* Ca2Pd3Ga9 (space group C2/c): r2SCAN D(E<sub>F</sub>) 0.15 per eV per atom
* In<sub>3</sub>CuP<sub>2</sub>Te<sub>2</sub> (space group P-4m2): HSE06 with spin–orbit coupling intrinsic S at T = 600 K (DOS scattering model) -568 μV/K, intrinsic S at T = 900 K (DOS scattering model) -378 μV/K
* PdNb<sub>2</sub>S<sub>6</sub> (space group C2/m), dilute Co solute: r²SCAN+rVV10 (remark: it replaces Pd) ΔH<sub>sol</sub> at saturation 0.70 eV, change in volume on solute incorporation -2.9 Å³ per solute atom, magnetic moment of the solute atom 1.2 μB
* Ti<sub>3</sub>Te<sub>5</sub> (space group P-1): r²SCAN+rVV10 (remark: metallic, and in good metals electrons carry most of the heat) K/G 1.40, speed of longitudinal sound waves 3.81 km/s, transverse sound velocity 2.30 km/s, average sound velocity 2.54 km/s, Debye temp. 256 K, κ<sub>L</sub>,min 0.53 W/(m·K)
* AlLiRb<sub>2</sub>As<sub>2</sub> (space group Ibam): r²SCAN+rVV10 VBM-referenced center of mass of the occupied As 4p partial DOS -1.55 eV
* AuNi<sub>3</sub>Ca<sub>2</sub>Ge<sub>4</sub> (space group P-4m2): r2SCAN imaginary part of the interband dielectric function at 0.5 eV 85, imaginary part of the interband dielectric function at 0.75 eV 49, imaginary part of the interband dielectric function at 1 eV 29, imaginary part of the interband dielectric function at 1.25 eV 22, imaginary part of the interband dielectric function at 1.5 eV 18, imaginary part of the interband dielectric function at 2 eV 11
* AlNi<sub>5</sub>Fe<sub>2</sub> (space group I4/mmm): r2SCAN minimum Fe–Ni interatomic distance 2.48 Å, minimum Ni–Al interatomic distance 2.50 Å, first-neighbor distance r(Ni–Ni) 2.50 Å
* Sn<sub>4</sub>AgAu<sub>2</sub> (space group R-3m): SCAN electronic DOS in a window of about ±0.2 eV centered on the Fermi energy 0.363 states/eV per atom
* stannite-type SnHgCu<sub>2</sub>S<sub>4</sub>: r2SCAN minimum Cu–S interatomic distance 2.31 Å, minimum Sn–S interatomic distance 2.44 Å, minimum Hg–S interatomic distance 2.57 Å
* Co<sub>6</sub>PaSi<sub>4</sub> (space group P-6m2): r2SCAN orbital-resolved DOS at E<sub>F</sub> for Pa 6d (eV⁻¹ per Pa atom) 0.27, orbital-resolved DOS at E<sub>F</sub> for Pa 5f (eV⁻¹ per Pa atom) 0.41, orbital-resolved DOS at E<sub>F</sub> for Co 3d (eV⁻¹ per Co atom) 0.51, orbital-resolved DOS at E<sub>F</sub> for Si 3p (eV⁻¹ per Si atom) 0.16
* Y2CoIr4Si3 (space group P-4m2): r2SCAN Y 4d electron count per atom (filled states) 2.1, occupied Y 4d band center relative to the Fermi level -3.01 eV, Co 3d electron count per atom (filled states) 7.6, occupied Co 3d band center relative to the Fermi level -3.22 eV, Ir 5d electron count per atom (filled states) 8.1, occupied Ir 5d band center relative to the Fermi level -3.52 eV
* FeMnMo (space group R-3m): r2SCAN bare plasma frequency ω<sub>pl</sub> 2.27 eV, root mean square (RMS) electron velocity on the Fermi surface 1.73 ×10⁵ m/s, ρ<sub>0</sub> × λ 18.1 ×10⁻¹⁶ Ω m², lowest Drude plasma frequency 1.80 eV, max. plasma freq. 2.47 eV, best-axis ρλ 15.8 ×10⁻¹⁶ Ω m²
* Bi<sub>2</sub>CaAg<sub>4</sub> (space group C2/m): r2SCAN (remark: doubtful: it includes the strain energy of another functional's geometry) formation energy from the elements -0.20 eV per atom
* NiAl(110)/1L SnSe<sub>2</sub>: r²SCAN+rVV10 with HSE06 band edges (remark: the sheet didn't stay whole; this method failed a lab check: a barrier's change between two contacts, against spectra) n-SBH 0.382 eV, p-SBH 1.053 eV
* Ba3CaMo2O9 (space group C2): r²SCAN+U and HSE06 (remark: signs depend on the cell's orientation) d<sub>34</sub> -8.4 pC/N, d<sub>36</sub> -1.0 pC/N
* Ti<sub>8</sub>CO<sub>3</sub> (space group C2/m): r2SCAN wavelength at the reflectance minimum 430 nm, reflectivity at the bottom of the spectral dip 44 %